First-principles data

strontium hexaboride [Pm-3m] was studied in r²SCAN+D3(BJ), where its atomic volume equals 10.4 Å^3/atom.
CaPb5Te6 [C2/m] was studied in r²SCAN+rVV10, where its theoretical minimum vertical gap between the valence and conduction bands equals 1.34 eV and its theoretical band gap with SOC equals 0.48 eV.
LiCuCO3 [Ibca] was studied in DFT (r2SCAN), where its hull distance equals 56 meV/atom, its cohesive energy (E_coh) equals 5.04 eV/atom and its crystal density equals 3.41 g cm⁻³.
BaH2CdO2Cl2 [P3m1] was studied in MACE-MPA-0 (machine-learned potential), where its min. optical phonon freq. at Γ (imag. as negative) equals 31.92 cm-1.